Computed values

CsInF3 (Fm-3m) by r2SCAN => cell volume V 829.2 Å³, number of atoms in the cell 40
antimony selenoiodide (SbSeI) (Pnma) by optB86b-vdW => cell volume V (12 atoms) 403.4 Å³